First-principles data

## AlCr5S8 (F-43m)
r2SCAN results
Curie temperature: 456 K
mean-field ordering temperature: 658 K
paramagnetic Curie–Weiss temperature: 648 K
magnon energy bandwidth: 166 meV
spin-wave exchange stiffness D: 180 meV Å²
micromagnetic exchange stiffness: 4.8 pJ/m

## orthorhombic AgCaLaSeTe$_2$ (Cmcm), in the SrLaAgSeTe$_2$ lattice
HSE06 results
lowest ω$_{opt}$(Γ) (< 0 if imaginary): 36.31 cm^-1